Simulation summary

formula & space group & system & functional & result \\
\hline
orthorhombic Bi1 Cl4 Fe1 & Pban, No. 50 & - & r2SCAN & largest atomic moment 3.42 μB; magnetisation 0.00 T; lead of parallel spins over the best other order -2 meV per magnetic atom \\
CrVO4 & P21 & - & r²SCAN+U & field gradient Vzz (Cr) -0.82 ×10²¹ V/m²; field gradient's asymmetry (Cr) 0.96; quadrupole coupling size (Cr) 2.98 MHz; highest NQR line (Cr) 1.70 MHz; field gradient Vzz (V) -5.05 ×10²¹ V/m²; field gradient's asymmetry (V) 0.70 \\
NaW2O5(AsO4) & P212121 & As vacancy & DD-RSH-CAM & transition level above valence band (+1/0) 1.61 eV; transition level below conduction band (+1/0) 3.07 eV; transition level above valence band (0/-1) 2.51 eV; transition level below conduction band (0/-1) 2.18 eV; transition level above valence band (-1/-2) 3.33 eV; transition level below conduction band (-1/-2) 1.36 eV \\
orthorhombic Ge2 Pt2 Sr3 & Immm, No. 71 & - & r2SCAN & resistivity times mean free path along worst axis 52.4 ×10⁻¹⁶ Ω m² \\